Task: estimate the r²SCAN result for Si4Ta2V3 (space group P2_1/c, monoclinic).
Answer: ΔE_f -0.60 eV/atom

Task: estimate the r²SCAN result for O10Si4SnZn (space group P4/ncc, tetragonal).
Answer: ΔE_f -2.56 eV/atom

Q: What does r²SCAN give for WCo2 (space group P63/mmc)?
A: The ΔE_f is 0.08 eV/atom.

Task: estimate the r²SCAN result for BiCu6O8 (space group Fm-3m, cubic).
Answer: ΔE_f -0.78 eV/atom

Q: What does r²SCAN give for HO8Se2TlU (space group P2_1/c, monoclinic)?
A: The ΔE_f is -1.65 eV/atom.

Q: What does r²SCAN give for Ni3O19Ta7 (space group P6_3/m, hexagonal)?
A: The ΔE_f is -2.62 eV/atom.

Task: estimate the r²SCAN+rVV10 result for BLaNPt (space group P4/nmm, tetragonal).
Answer: ΔE_f -1.28 eV/atom

Task: estimate the vdW-DF-cx result for La2NaSe4Tl (space group P2/m, monoclinic) (remark: doubtful: it includes the strain energy of another functional's geometry).
Answer: ΔE_f -1.63 eV/atom

Q: What does PET-OMat-S (machine-learned potential) give for Cu4KP3 (space group R-3m, rhombohedral)?
A: The ΔE_f is -0.12 eV/atom.

Q: What does MACE-MPA-0 (machine-learned potential) give for ordered RhAl0.5In0.5 (space group R-3m, rhombohedral) (4 + 4 superlattice)?
A: The ΔE_f is -0.73 eV/atom.

Task: estimate the r²SCAN result for AgAu6Mg3 (space group P2_1/m, monoclinic).
Answer: ΔE_f -0.42 eV/atom

Task: estimate the r²SCAN result for SrYMgFeO6 (space group Pc).
Answer: ΔE_f -2.70 eV/atom

Q: What does RPA@r²SCAN give for N3TaV2 (space group P4/mmm, tetragonal) (remark: doubtful: it includes the strain energy of another functional's geometry)?
A: The ΔE_f is -0.52 eV/atom.

Task: estimate the r²SCAN result for B8Ni (space group P-1, triclinic).
Answer: ΔE_f 0.00 eV/atom

Task: estimate the LAK result for CaPd2SiP (space group I4mm) (remark: doubtful: it includes the strain energy of another functional's geometry).
Answer: ΔE_f -0.76 eV/atom

Task: estimate the GGA-PBEsol result for AgAsBa2 (space group Fm-3m, cubic).
Answer: ΔE_f -0.70 eV/atom

Q: What does r²SCAN give for AcBGeO5 (space group P3_121, trigonal)?
A: The ΔE_f is -2.80 eV/atom.

Task: estimate the r²SCAN+rVV10 result for AsF5N2 (space group P1, triclinic).
Answer: ΔE_f -1.68 eV/atom

Q: What does PET-OMat-S (machine-learned potential) give for ordered HgS0.5Se0.5 (space group R3m, rhombohedral) (R3m order with 12% unlike pairs)?
A: The ΔE_f is -0.15 eV/atom.

Q: What does r²SCAN+rVV10 give for HfSnTe4Tl2 (space group P2/m, monoclinic)?
A: The ΔE_f is -0.57 eV/atom.

Task: estimate the r²SCAN result for Sc4GeTe2Se (space group P2/m).
Answer: ΔE_f -1.41 eV/atom

Q: What does r²SCAN+U give for Fe3Mn2O24P6V (space group R3, rhombohedral)?
A: The ΔE_f is -2.30 eV/atom.

Task: estimate the r²SCAN result for Y4MgCu3 (space group Pmmm).
Answer: ΔE_f -0.15 eV/atom

Q: What does r²SCAN give for FePdPt2 (space group P4/mmm)?
A: The ΔE_f is -0.26 eV/atom.